{"formula": "Mg4IrPtAl2", "sg": "No. 187", "xc": "r2SCAN", "modulus of rigidity (G) [GPa]": 50.6, "E [GPa]": 130, "Poisson ratio": 0.28, "crystal density [g/cm3]": 6.36, "bulk modulus of elasticity [GPa]": 96.1, "Ranganathan–Ostoja-Starzewski anisotropy index": 0.15}
{"formula": "Mg3Ag3Zn2Ga", "sg": "No. 189", "xc": "r2SCAN", "modulus of rigidity (G) [GPa]": 31.7, "E [GPa]": 83.2, "Poisson ratio": 0.31, "crystal density [g/cm3]": 6.45, "bulk modulus of elasticity [GPa]": 73.0, "Ranganathan–Ostoja-Starzewski anisotropy index": 0.28}
{"formula": "Sr2MgPd3As4", "sg": "P-4m2", "xc": "r2SCAN", "modulus of rigidity (G) [GPa]": 31.7, "E [GPa]": 84.4, "Poisson ratio": 0.33, "crystal density [g/cm3]": 6.59, "bulk modulus of elasticity [GPa]": 82.7, "Ranganathan–Ostoja-Starzewski anisotropy index": 0.24}
{"formula": "NbVP", "sg": "No. 62", "xc": "r2SCAN", "modulus of rigidity (G) [GPa]": 120, "E [GPa]": 305, "Poisson ratio": 0.28, "crystal density [g/cm3]": 6.94, "bulk modulus of elasticity [GPa]": 226, "Ranganathan–Ostoja-Starzewski anisotropy index": 0.35}
{"formula": "Ca2Rh3As", "sg": "No. 166", "xc": "r2SCAN", "modulus of rigidity (G) [GPa]": 50.8, "E [GPa]": 135, "Poisson ratio": 0.32, "crystal density [g/cm3]": 7.34, "bulk modulus of elasticity [GPa]": 126, "Ranganathan–Ostoja-Starzewski anisotropy index": 0.63}
{"formula": "V6CoNi", "sg": "No. 200", "xc": "r2SCAN", "modulus of rigidity (G) [GPa]": 110, "E [GPa]": 283, "Poisson ratio": 0.29, "crystal density [g/cm3]": 7.11, "bulk modulus of elasticity [GPa]": 222, "Ranganathan–Ostoja-Starzewski anisotropy index": 0.27}
{"formula": "Ba3Pd4Tl4", "sg": "No. 71", "xc": "r2SCAN", "modulus of rigidity (G) [GPa]": 16, "E [GPa]": 43}
{"formula": "L12 FePd3", "xc": "r2SCAN", "modulus of rigidity (G) [GPa]": 73, "E [GPa]": 195}
{"formula": "CoNi3Si8", "sg": "No. 139", "xc": "r2SCAN", "modulus of rigidity (G) [GPa]": 89, "E [GPa]": 228}
{"formula": "LiScSe2", "sg": "No. 227", "xc": "r2SCAN+rVV10", "modulus of rigidity (G) [GPa]": 36.5, "E [GPa]": 89}
{"formula": "Co2CuGe2", "sg": "No. 51", "xc": "r2SCAN", "modulus of rigidity (G) [GPa]": 91.5, "E [GPa]": 234, "Poisson ratio": 0.28, "crystal density [g/cm3]": 8.62, "bulk modulus of elasticity [GPa]": 175, "Ranganathan–Ostoja-Starzewski anisotropy index": 0.10}
{"formula": "LaMn2Ge2", "sg": "I4/mmm", "xc": "r2SCAN", "modulus of rigidity (G) [GPa]": 56, "E [GPa]": 136}